Computed values

## Mn12O5F19 (P1)
r2SCAN+U results
average volume per atom: 12.1 Å3/atom

## monoclinic IrNiCl5 (C2/m, No. 12)
r2SCAN+U+rVV10 results
average volume per atom: 21.2 Å3/atom

## hexagonal Ag3RuSc10 (P63/mmc, No. 194)
r²SCAN results
average volume per atom: 21.5 Å3/atom

## cubic Np3PbRb4O12 (Im-3m, No. 229)
r²SCAN results
average volume per atom: 16.6 Å3/atom

## hexagonal SnPdLa (P-62m, No. 189)
r2SCAN+rVV10 results
average volume per atom: 23.8 Å3/atom

## orthorhombic Rh2NiLa2 (Cmce, No. 64)
r²SCAN results
average volume per atom: 20.6 Å3/atom

## hexagonal ordered Ba0.5Sr0.5Ga2 (P6/mmm, No. 191)
r²SCAN results
average volume per atom: 27.2 Å3/atom

## Mn2CoMg (F-43m)
MACE-MPA-0 (machine-learned potential) results
remark: not the ground state
average volume per atom: 13.2 Å3/atom

## tetragonal AlIr6Zr (P4/mmm, No. 123), uniaxially strained by +1% along [001]
r2SCAN+SOC results
average volume per atom: 14.8 Å3/atom

## orthorhombic HfTi2C3 (Immm, No. 71)
HSE06 results
average volume per atom: 10.9 Å3/atom

## tetragonal Pb6CoLa (P4/mmm, No. 123)
PBEsol results
average volume per atom: 28.7 Å3/atom

## monoclinic NiPdRu2SiGe3 (Cm, No. 8)
PET-OMat-S (machine-learned potential) results
average volume per atom: 14.7 Å3/atom

## monoclinic Si2OS3 (C2, No. 5)
r2SCAN+D4 results
average volume per atom: 20.1 Å3/atom

## monoclinic Fe4AgF14 (P21/c, No. 14)
r2SCAN+U results
average volume per atom: 12.3 Å3/atom

## orthorhombic RhCa2Ge (Amm2, No. 38)
r²SCAN results
average volume per atom: 24.4 Å3/atom

## tetragonal ordered ZnSe0.5Te0.5 (P-4m2, No. 115), uniaxially strained by +1.5% along [001]
LDA results
average volume per atom: 24.1 Å3/atom